First-principles data

Task: estimate the DFT (r2SCAN) result for MnCoZn2 (I4/mmm).
Answer: ρ_calc 7.97 g cm⁻³, cohesion energy 2.86 eV per atom and D(E_F) 0.283 per eV per atom

Q: What does DFT (r2SCAN) give for tetragonal PbSO₄ (No. 121)?
A: The ρ_calc is 5.68 g cm⁻³ and the cohesion energy is 4.43 eV per atom.
In the lab, PbSO4 (Pnma) shows a density of 6.34 g/cm³ (given as specific gravity) and a cohesive energy of 2390.4 kJ/mol (298 K).

Task: estimate the r²SCAN+U result for cubic PdNiK₂F₆ (No. 225).
Answer: ρ_calc 4.19 g cm⁻³ and signed distance to the hull of all other phases (positive above) -2 meV atom⁻¹

Task: estimate the DFT (r2SCAN) result for trigonal AgLi₂Br₂Cl (No. 164).
Answer: ρ_calc 4.23 g cm⁻³, signed distance to the hull of all other phases (positive above) 29 meV atom⁻¹ and cohesion energy 3.05 eV per atom

Q: What does DFT (PBE) give for monoclinic La₂SbO₆B (No. 6)?
A: The ρ_calc is 5.75 g cm⁻³, the signed distance to the hull of all other phases (positive above) is 93 meV atom⁻¹ and the cohesion energy is 6.28 eV per atom.

Task: estimate the r²SCAN+rVV10 result for tetragonal AlZn₂CuSe₄ (No. 112).
Answer: ρ_calc 5.10 g cm⁻³, signed distance to the hull of all other phases (positive above) 5 meV atom⁻¹ and cohesion energy 3.53 eV per atom

Q: What does DFT (r2SCAN) give for V-phase Ni₄Ti₄Si₇?
A: The ρ_calc is 5.39 g cm⁻³, the signed distance to the hull of all other phases (positive above) is -12 meV atom⁻¹, the cohesion energy is 5.39 eV per atom and the D(E_F) is 0.51 per eV per atom.

Q: What does DFT (r2SCAN) give for KClO4 (P6222)?
A: The ρ_calc is 1.93 g cm⁻³, the signed distance to the hull of all other phases (positive above) is 53 meV atom⁻¹ and the cohesion energy is 2.96 eV per atom.
Measurements on KClO4 (rhombic, Pnma) find a density of 2.52 g/cm³ (283 K).

Q: What does DFT (r2SCAN) give for rhombohedral Th₃Ho₅S₆ (No. 166)?
A: The ρ_calc is 8.46 g cm⁻³, the signed distance to the hull of all other phases (positive above) is 144 meV atom⁻¹ and the D(E_F) is 0.71 per eV per atom.

Q: What does DFT (r2SCAN) give for Ba2PbCl6 (Fmm2)?
A: The ρ_calc is 4.07 g cm⁻³ and the cohesion energy is 4.05 eV per atom.

Q: What does DFT (r2SCAN) give for tetragonal Be₂ScC₂ (No. 139)?
A: The ρ_calc is 3.42 g cm⁻³, the cohesion energy is 5.56 eV per atom and the D(E_F) is 0.278 per eV per atom.

Task: estimate the r²SCAN+rVV10 result for Ga2SnSiS6 (P1).
Answer: ρ_calc 3.46 g cm⁻³ and cohesion energy 4.00 eV per atom

Q: What does DFT (r2SCAN) give for hexagonal NiMnGe?
A: The ρ_calc is 7.89 g cm⁻³, the cohesion energy is 4.21 eV per atom and the D(E_F) is 0.31 per eV per atom.

Q: What does r²SCAN+U give for Pb2MnWO6 (Fm-3m)?
A: The ρ_calc is 9.36 g cm⁻³ and the signed distance to the hull of all other phases (positive above) is 39 meV atom⁻¹.

Q: What does DFT (r2SCAN) give for CaGeP2S6 (P21)?
A: The ρ_calc is 2.69 g cm⁻³, the signed distance to the hull of all other phases (positive above) is 37 meV atom⁻¹ and the cohesion energy is 3.79 eV per atom.

Task: estimate the DFT (r2SCAN) result for orthorhombic Os₃ReTh₂ (No. 38).
Answer: ρ_calc 17.58 g cm⁻³, cohesion energy 7.53 eV per atom and D(E_F) 0.647 per eV per atom

Task: estimate the DFT (PBE) result for monoclinic CrTlS₂ (No. 8).
Answer: ρ_calc 5.96 g cm⁻³, signed distance to the hull of all other phases (positive above) 27 meV atom⁻¹ and cohesion energy 3.65 eV per atom

Q: What does DFT (PBE) give for CaRhBeSi2 (P4/nmm)?
A: The ρ_calc is 4.30 g cm⁻³, the signed distance to the hull of all other phases (positive above) is 24 meV atom⁻¹, the cohesion energy is 4.69 eV per atom and the D(E_F) is 0.29 per eV per atom.

Q: What does r²SCAN+U give for hexagonal FeRbSiO₄ (No. 173)?
A: The ρ_calc is 3.44 g cm⁻³ and the signed distance to the hull of all other phases (positive above) is -27 meV atom⁻¹.

Task: estimate the rev-vdW-DF2 result for rhombohedral SnLa₂I₂ (No. 166).
Answer: ρ_calc 5.45 g cm⁻³ and signed distance to the hull of all other phases (positive above) -7 meV atom⁻¹

Task: estimate the r²SCAN+rVV10 result for rhombohedral Au₃SeBr (No. 160).
Answer: ρ_calc 9.45 g cm⁻³, signed distance to the hull of all other phases (positive above) 195 meV atom⁻¹ and cohesion energy 3.04 eV per atom

Task: estimate the DFT (r2SCAN) result for hexagonal Tl₄BaRb (No. 191).
Answer: ρ_calc 7.64 g cm⁻³, signed distance to the hull of all other phases (positive above) 26 meV atom⁻¹, cohesion energy 2.16 eV per atom and D(E_F) 0.41 per eV per atom

Task: estimate the DFT (r2SCAN) result for tetragonal LaSrH₅ (No. 123).
Answer: ρ_calc 4.24 g cm⁻³ and cohesion energy 3.13 eV per atom

Q: What does DFT (r2SCAN) give for monoclinic Mn₄Cu₅F₁₈ (No. 5)?
A: The ρ_calc is 4.56 g cm⁻³, the signed distance to the hull of all other phases (positive above) is 16 meV atom⁻¹ and the cohesion energy is 4.09 eV per atom.

Q: What does r²SCAN+U give for monoclinic VLiO₂F₂ (No. 11)?
A: The ρ_calc is 3.24 g cm⁻³ and the signed distance to the hull of all other phases (positive above) is 8 meV atom⁻¹.

Q: What does DFT (r2SCAN) give for hexagonal Bi₂CuZr₆ (No. 189)?
A: The ρ_calc is 8.46 g cm⁻³, the signed distance to the hull of all other phases (positive above) is -36 meV atom⁻¹, the cohesion energy is 5.10 eV per atom and the D(E_F) is 0.76 per eV per atom.

Q: What does DFT (r2SCAN) give for hexagonal NbAs (No. 187)?
A: The ρ_calc is 7.93 g cm⁻³, the signed distance to the hull of all other phases (positive above) is 6 meV atom⁻¹ and the D(E_F) is 0.18 per eV per atom.
In the lab, NbAs (tetragonal, I41md) shows a density of 7.93 g/cm³.

Q: What does DFT (r2SCAN) give for monoclinic TaAgLi₂O₄ (No. 13)?
A: The ρ_calc is 7.04 g cm⁻³, the signed distance to the hull of all other phases (positive above) is 107 meV atom⁻¹ and the cohesion energy is 5.36 eV per atom.

Q: What does DFT (r2SCAN) give for hexagonal Zr₂As (No. 194)?
A: The ρ_calc is 6.40 g cm⁻³, the signed distance to the hull of all other phases (positive above) is 317 meV atom⁻¹, the cohesion energy is 5.48 eV per atom and the D(E_F) is 0.91 per eV per atom.

Q: What does DFT (r2SCAN) give for hexagonal Bi₃Y (No. 194)?
A: The ρ_calc is 9.82 g cm⁻³, the signed distance to the hull of all other phases (positive above) is 207 meV atom⁻¹, the cohesion energy is 3.10 eV per atom and the D(E_F) is 0.52 per eV per atom.

Task: estimate the DFT (r2SCAN) result for tetragonal RhNiMg₄ (No. 97).
Answer: ρ_calc 4.07 g cm⁻³, signed distance to the hull of all other phases (positive above) 14 meV atom⁻¹, cohesion energy 3.08 eV per atom and D(E_F) 0.37 per eV per atom

Task: estimate the DFT (PBE) result for orthorhombic CuLiRb₂Br₄ (No. 70).
Answer: ρ_calc 3.53 g cm⁻³, signed distance to the hull of all other phases (positive above) 18 meV atom⁻¹ and cohesion energy 2.86 eV per atom